BaPt2Au intermetallic (space group P6_3/mmc, No. 194)
functional: r2SCAN
unit-cell volume (8 atoms): 203.5 Å³
volume per atom: 25.44 Å³

niobium molybdenum oxide Nb2MoO8 (space group Cmm2, No. 35)
functional: CHGNet 0.3.0 (machine-learned potential)
unit-cell volume: 322.6 Å³
number of atoms in the cell: 22